Computed values

Sr₂CdI₆ (P3̄1m); HSE06+D3; unit cell volume (Z = 1): 398.1 Å³